| Formula | Space group | Theory | Result |
|---|---|---|---|
| GaAlAsSb | Pmm2, #25 | PET-OMAD-S (machine-learned potential) | lowest zone-center optical phonon frequency (negative if imaginary) 69.44 cm⁻¹; coefficient of linear expansion at room temperature averaged over the three principal axes 4.816 ppm/K; thermodynamic Grüneisen parameter γth at room temperature 0.544; isobaric heat capacity Cp at room temperature 92.40 J/(mol K); entropy at 298.15 K 133.92 J/(mol K) |
| Tl₃Ce₃SnS₈ (thallium cerium tin sulfide) | R3̄m, #166 | r²SCAN+rVV10 | E_hull 65 meV per atom; cohesive energy of the solid 4.61 eV/atom; Fermi-level density of states 0.78 per eV per atom; γ_bare 27.6 mJ/(mol K²); volumetric mass density 5.41 g/cc; ΔEf with SOC -1.367 eV/atom |
| SmRhIn | P-62m | r2SCAN | E_hull 6 meV per atom; Fermi-level density of states 0.65 per eV per atom; γ_bare 4.62 mJ/(mol K²); volumetric mass density 9.35 g/cc |
| CaAuIn5 | P4/mmm | r2SCAN | E_hull 41 meV per atom; cohesive energy of the solid 2.85 eV/atom; Fermi-level density of states 0.41 per eV per atom; γ_bare 6.79 mJ/(mol K²); volumetric mass density 7.73 g/cc; ΔEf with SOC -0.356 eV/atom |